YNiGa₃Ge [No. 107] was studied in r2SCAN+rVV10, where its total spin moment equals 0.00 μB/formula unit.